Computed values

MoSc2O6 in P321 by r²SCAN+rVV10 → total magnetic moment 0.00 μB per formula unit
AlSr2S3 in Cm by r2SCAN meta-GGA → total magnetic moment 0.00 μB per formula unit
SnGa32Ba7O56 in C2 by r2SCAN meta-GGA → total magnetic moment 0.00 μB per formula unit
Ni4PtFeMn2 in Cmmm by DFT-LDA (remark: another spin order may be lower) → total magnetic moment 12.18 μB per formula unit
Al2Be2S5 in P1 by r2SCAN meta-GGA → total magnetic moment 0.00 μB per formula unit
InNiNaF6 in P321 by r²SCAN+U (remark: the magnetic order is undecided) → total magnetic moment 2.00 μB per formula unit
V2NbBi2RbCs2O12 in C2/c by DFT (PBEsol) → total magnetic moment 0.00 μB per formula unit
AgCaBr4 in P21/c by r²SCAN+rVV10 → total magnetic moment 0.00 μB per formula unit
Si2N3H in Cmc21 by r2SCAN meta-GGA → total magnetic moment 0.00 μB per formula unit
Ni2Pd in Immm by rSCAN → total magnetic moment 1.89 μB per formula unit
Fe3Co4Sn in P4/mmm by TM → total magnetic moment 14.84 μB per formula unit
Rh2HfLi in Fm-3m by DFT (PBEsol) → total magnetic moment 0.00 μB per formula unit
Ga2NiCo4Cu in R-3m by r2SCAN meta-GGA (remark: another spin order may be lower) → total magnetic moment 5.65 μB per formula unit
CsCl-type HgMn by SCAN → total magnetic moment 0.00 μB per formula unit
FeRb3Cl5 in I422 by r²SCAN+U+rVV10 → total magnetic moment 0.00 μB per formula unit
Co9EuGe4 in I4/mcm by PBE+U → total magnetic moment 0.18 μB per formula unit